We ran DFT-r2SCAN on ordered Ba₀.₄Sr₀.₄Ca₀.₂TiO₃ in Pm and found that its lattice contribution to the thermal conductivity at 300 K, maximized over direction (Boltzmann equation, r2SCAN functional) is 4.00 W/(m K). We ran DFT-r2SCAN on Cu₂HgSiTe₃Se in Cm and found that its lattice contribution to the thermal conductivity at 300 K, maximized over direction (Boltzmann equation, r2SCAN functional) is 1.75 W/(m K). We ran r2SCAN+rVV10 on ordered Mg₀.₅Zn₀.₅Te₀.₅S₀.₅ in R3m and found that its lattice contribution to the thermal conductivity at 300 K, maximized over direction (Boltzmann equation, r2SCAN functional) is 17.44 W/(m K). We ran DFT-r2SCAN on ZnHfN₂ in P3m1 and found that its lattice contribution to the thermal conductivity at 300 K, maximized over direction (Boltzmann equation, r2SCAN functional) is 9.53 W/(m K).